Computed values

orthorhombic MoBC (Cmcm) / a learned potential, on a structure that the potential relaxed and DFT didn't / equilibrium volume V<sub>0</sub> from ML force field relaxation only (no DFT relaxation): 8.79 Å³ per atom / ΔE<sub>f</sub> with both energy and relaxation from an ML potential instead of DFT: 0.267 eV per atom / MLP-predicted formation energy with respect to competing phases for a structure relaxed by the MLP only, without DFT: 594 meV atom⁻¹
trigonal Sc<sub>2</sub>ONCl (P3m1) / a learned potential, on a structure that the potential relaxed and DFT didn't / equilibrium volume V<sub>0</sub> from ML force field relaxation only (no DFT relaxation): 14.49 Å³ per atom / ΔE<sub>f</sub> with both energy and relaxation from an ML potential instead of DFT: -2.703 eV per atom / MLP-predicted formation energy with respect to competing phases for a structure relaxed by the MLP only, without DFT: 154 meV atom⁻¹